Crystal & Space group & Method & Remark & Result \\
\hline
orthorhombic HfO2 (hafnium oxide) & Pmn21 & DFT (PBEsol) & - & unit cell volume 65.45 Å³; number of atoms in the cell 6 \\
tetragonal B2 Mg1 Se4 & I4/m & PET-OMat-S+D3(BJ) (machine-learned potential) & - & unit cell volume 272.4 Å³; number of atoms in the cell 14 \\
tetragonal Ti-Ta compound Ti3Ta5 & P4/mmm & r2SCAN meta-GGA & - & unit cell volume (Z = 1) 141.6 Å³; volume per atom 17.70 Å³ \\
Pb4Se3Te & Cm & GFN1-xTB (tight binding) & doubtful: the cells may differ in a second way, such as a distortion that only some of them made, so their differences needn't come from the stated change & unit cell volume 445.2 Å³; number of formula units Z 2 \\